Simulation summary

Task: estimate the PET-OMAD-S (machine-learned potential) result for NaLiSe [P4/nmm].
Answer: lowest ω_opt(Γ) (< 0 if imaginary) 99.55 cm^-1, average linear CTE at 300 K 29.13 ×10⁻⁶ K⁻¹, linear thermal expansion coefficient perpendicular to the c axis at 300 K 24.60 ×10⁻⁶ K⁻¹, linear thermal expansion coefficient parallel to the c axis at 300 K 38.19 ×10⁻⁶ K⁻¹, heat-capacity-weighted average of the mode Grüneisen parameters at 300 K 1.427 and molar heat capacity at constant pressure and 300 K 70.83 J/(mol K)

Task: estimate the DFT-r2SCAN result for U6Co12Ge4C [Im-3m].
Answer: convex hull distance ΔE_hull 0.0 meV atom⁻¹, cohesive energy of the solid 5.17 eV/atom, Fermi-level density of states 1.06 per eV per atom, unrenormalized Sommerfeld coefficient γ0 57.3 mJ/(mol K²), theoretical density 12.22 g/cm3 and formation energy E_f calculated with spin–orbit coupling (SOC) -0.318 eV/atom

Task: estimate the r2SCAN+rVV10 result for non-crystalline HfO2–TiO2 (51 mol% HfO2, 49 mol% TiO2) (remark: a learned potential made the glass).
Answer: vibrational entropy S_vib at 300 K 2.25 k_B per atom and energy of zero-point motion 71.5 meV atom⁻¹

Task: estimate the DFT-r2SCAN result for KIrIn3 [Pm-3m].
Answer: convex hull distance ΔE_hull 0.0 meV atom⁻¹, cohesive energy of the solid 3.30 eV/atom, Fermi-level density of states 0.60 per eV per atom, unrenormalized Sommerfeld coefficient γ0 7.10 mJ/(mol K²), theoretical density 6.78 g/cm3 and formation energy E_f calculated with spin–orbit coupling (SOC) -0.274 eV/atom

Task: estimate the DFT-r2SCAN result for 2H-GeC.
Answer: average linear CTE at 300 K 3.261 ×10⁻⁶ K⁻¹, heat-capacity-weighted average of the mode Grüneisen parameters at 300 K 0.814, molar heat capacity at constant pressure and 300 K 32.72 J/(mol K) and S at 298.15 K 28.24 J/(mol K)

Q: What does DFT-r2SCAN give for CaPt5B2 [Immm]?
A: The convex hull distance ΔE_hull is 102 meV atom⁻¹, the cohesive energy of the solid is 5.92 eV/atom, the Fermi-level density of states is 0.29 per eV per atom, the unrenormalized Sommerfeld coefficient γ0 is 5.44 mJ/(mol K²), the theoretical density is 14.71 g/cm3 and the formation energy E_f calculated with spin–orbit coupling (SOC) is -0.529 eV/atom.

Task: estimate the PBEsol+DMFT result for PdAgO2 [Pmmm] ((001) plane strained biaxially by +2%, remaining dimensions unchanged).
Answer: γel 4.328 mJ/(mol K²)

Task: estimate the DFT-r2SCAN result for CrFe2Rh [Pmm2].
Answer: convex hull distance ΔE_hull 167 meV atom⁻¹, cohesive energy of the solid 4.55 eV/atom, Fermi-level density of states 0.89 per eV per atom, unrenormalized Sommerfeld coefficient γ0 8.40 mJ/(mol K²) and theoretical density 8.58 g/cm3

Q: What does DFT-r2SCAN give for ScMgAgAu [F-43m]?
A: The convex hull distance ΔE_hull is 0.0 meV atom⁻¹, the cohesive energy of the solid is 3.55 eV/atom, the Fermi-level density of states is 0.53 per eV per atom, the unrenormalized Sommerfeld coefficient γ0 is 4.96 mJ/(mol K²), the theoretical density is 8.38 g/cm3 and the formation energy E_f calculated with spin–orbit coupling (SOC) is -0.558 eV/atom.

Task: estimate the PBEsol+DMFT result for NbCo8 [I4/mmm] (fixed MnCo8 cell).
Answer: γel 94.23 mJ/(mol K²)

Task: estimate the DFT-r2SCAN result for CuPtPS2 [Cmc21].
Answer: S_vib at 50 K 9.5 J/(mol K), S_vib at 100 K 35.5 J/(mol K), S_vib at 200 K 87.0 J/(mol K), S_vib at 298 K 127.5 J/(mol K), S_vib at 600 K 208.0 J/(mol K) and S_vib at 1000 K 270.5 J/(mol K)

Q: What does DFT-r2SCAN give for AgAl in which indium replaces 2 of 10 aluminum atoms?
A: The relative volume of formation is -1.22 %, the formation energy (E_form) is 0.0183 eV/atom and the energy above competing phases is 0.050 eV/atom.

Task: estimate the r2SCAN+rVV10 result for Sr6As2PSe [P2_1/c].
Answer: convex hull distance ΔE_hull 106 meV atom⁻¹, cohesive energy of the solid 3.79 eV/atom, Fermi-level density of states 0.21 per eV per atom, unrenormalized Sommerfeld coefficient γ0 4.9 mJ/(mol K²) and theoretical density 3.87 g/cm3

Q: What does harmonic phonons (r2SCAN, with PBEsol+U's Born charges) give for CuAl3O6 [R-3]?
A: The ratio of the frequencies just above and just below the lowest phonon gap in r2SCAN (1 for a gapless spectrum) is 1.01, the zero-point energy EZP from r2SCAN phonons is 86.5 meV atom⁻¹, the vibrational entropy S_vib at 298 K (r2SCAN) is 117 J/(mol K) and the lattice specific heat at 298 K in the harmonic approximation (r2SCAN) is 166 J/(mol K).

Task: estimate the DFT-r2SCAN result for ScCu4Sn [F-43m].
Answer: convex hull distance ΔE_hull 98 meV atom⁻¹, cohesive energy of the solid 4.02 eV/atom, Fermi-level density of states 0.64 per eV per atom, unrenormalized Sommerfeld coefficient γ0 9.06 mJ/(mol K²), theoretical density 7.95 g/cm3 and formation energy E_f calculated with spin–orbit coupling (SOC) -0.205 eV/atom

Q: What does DFT-r2SCAN give for LaYTi [P4/nmm]?
A: The convex hull distance ΔE_hull is 96 meV atom⁻¹, the cohesive energy of the solid is 4.15 eV/atom, the Fermi-level density of states is 1.05 per eV per atom, the unrenormalized Sommerfeld coefficient γ0 is 7.44 mJ/(mol K²) and the theoretical density is 5.20 g/cm3.